Formula & Space group & System & Theory & Result \\
\hline
SrSnIrO6 & P-31c & T = 600 K & DFT-r2SCAN & lattice thermal conductivity along the a axis 3.2 W m-1 K-1; κ_ph ∥ b 3.2 W m-1 K-1; lattice thermal conductivity κ_l in the c direction 1.7 W m-1 K-1 \\
RbZnBe3F9 & P-6c2 & negative charge carriers (e⁻) & r2SCAN with spin–orbit coupling & maximum S²σ/τ at 300 K 3.2 ×10¹⁰ W/(m K² s) \\